Simulation summary

When PdSi2Ti in P21/m, no. 11 is calculated with DFT (PBE), the volume of the conventional unit cell (Z = 2) is 121.3 Å³ and the volume per atom is 15.17 Å³.
When F6NaRh in R-3, no. 148 is calculated with rMS-RPBEl (remark: doubtful: it relaxed to a cell whose proportions differ from the given one's by over 8%), the volume of the conventional unit cell (hexagonal axes, Z = 3) is 438.0 Å³.
When Ca3PdIn3Sn2 in P-62m is calculated with DFT (r2SCAN), the volume of the conventional unit cell (Z = 1) is 227.9 Å³ and the volume per atom is 25.32 Å³.
We ran r2SCAN+U on Cu5Co13O24 in I-4m2 and found that its volume of the conventional unit cell is 778.7 Å³ and its number of atoms in the cell is 84.
We ran DFT (PBE) on SbSn in P4/mmm, no. 123 and found that its volume of the conventional unit cell (Z = 1) is 58.91 Å³.
When Mg2Si in Fm-3m, no. 225 is calculated with DFT (r2SCAN), the volume of the conventional unit cell (Z = 4) is 253.3 Å³.
When Mg3NiRh2 in Cmmm, no. 65 is calculated with DFT (PBEsol), the volume of the conventional unit cell (12 atoms) is 171.7 Å³.
We ran DFT (r2SCAN) on CuGe2In2N5 in P21, no. 4 and found that its volume of the conventional unit cell (Z = 2) is 254.8 Å³.
When InMg2NbRh4 in P4/mmm, no. 123 is calculated with LAK, the volume of the conventional unit cell (8 atoms) is 129.3 Å³.
When Ge6N11Y3 in P4bm, no. 100 is calculated with r2SCAN+rVV10, the volume of the conventional unit cell is 529.6 Å³, the number of formula units Z is 2 and the volume per atom is 13.24 Å³.
When CsBeF3 in Pnma is calculated with r2SCAN0, the volume of the conventional unit cell is 362.0 Å³, the number of atoms in the cell is 20 and the volume per atom is 18.10 Å³.
When Gd2O5V in Pnma, no. 62 is calculated with r2SCAN+U, the volume of the conventional unit cell is 440.0 Å³ and the number of atoms in the cell is 32.
When Bi2CaMg2 in P-3m1, no. 164 is calculated with LAK, the volume of the conventional unit cell (Z = 1) is 156.2 Å³.
When LiSbSn in F-43m, no. 216 is calculated with DFT-LDA, the volume of the conventional unit cell is 271.8 Å³, the number of atoms in the cell is 12 and the volume per atom is 22.65 Å³.
When AgLaMo2O8 in I-4, no. 82 is calculated with hybrid DFT (HSE06), the volume of the conventional unit cell is 339.3 Å³ and the number of formula units Z is 2.
We ran SG4 on Mg2Pt3Si in R-3m and found that its volume of the conventional unit cell (hexagonal axes) is 285.1 Å³, its number of atoms in the cell is 18 and its volume per atom is 15.84 Å³.
We ran LAK on I6K3Y in R-3, no. 148 and found that its volume of the conventional unit cell (hexagonal axes) is 1429 Å³ and its number of atoms in the cell is 30.
We ran PBE+U on Bi2K2Mn2O7 in P-3m1, no. 164 and found that its volume of the conventional unit cell (Z = 1) is 270.8 Å³.
We ran DFT (r2SCAN) on Ca4In3Si in Pmm2, no. 25 and found that its volume of the conventional unit cell (8 atoms) is 232.6 Å³.
We ran rVV10 on O6Pd2Ru in P-31m, no. 162 and found that its volume of the conventional unit cell (Z = 1) is 106.2 Å³.
We ran DFT (PBE) on HgSe2Zn in P3m1, no. 156 and found that its volume of the conventional unit cell is 108.4 Å³ and its number of atoms in the cell is 4.
We ran PBE+U on B2FFeO4 in P1, no. 1 and found that its volume of the conventional unit cell is 208.8 Å³, its number of atoms in the cell is 24 and its volume per atom is 8.700 Å³.
When Cu3NbO4 in P63 is calculated with DFT (r2SCAN), the volume of the conventional unit cell is 247.7 Å³ and the number of formula units Z is 2.
We ran MS2 on Ba2PbS2SrTe2 in P2/m, no. 10 and found that its volume of the conventional unit cell (Z = 1) is 279.5 Å³ and its volume per atom is 34.93 Å³.
We ran PET-OMat-S (machine-learned potential) on Co2Ga3Zr3 in P-62m, no. 189 and found that its volume of the conventional unit cell is 135.3 Å³ and its number of formula units Z is 1.
When BaHf2O6Sr in Fm-3m, no. 225 is calculated with MACE-MPA-0 (machine-learned potential), the volume of the conventional unit cell is 581.5 Å³ and the number of atoms in the cell is 40.
We ran HSE06+D3 on Hf2S7Se3Zr3 in Cm, no. 8 and found that its volume of the conventional unit cell is 717.7 Å³ and its number of atoms in the cell is 30.
When Ag2InO4 in I41/a, no. 88 is calculated with MACE-MPA-0 (machine-learned potential), the volume of the conventional unit cell is 347.8 Å³ and the number of atoms in the cell is 28.
We ran PET-MAD-S 1.6 (machine-learned potential) on Ca4ClIP2 in R-3m, no. 166 and found that its volume of the conventional unit cell (hexagonal axes) is 664.3 Å³, its number of formula units Z is 3 and its volume per atom is 27.68 Å³.
When FePdPt3 in Cm, no. 8 is calculated with DFT (PBEsol), the volume of the conventional unit cell (10 atoms) is 143.7 Å³.
When C3MoSi2 in I-4m2, no. 119 is calculated with DFT (r2SCAN), the volume of the conventional unit cell is 135.1 Å³ and the number of atoms in the cell is 12.
We ran MS-PBEl on Ta2TiMo5 in I4/mmm and found that its volume of the conventional unit cell is 256.7 Å³ and its number of formula units Z is 2.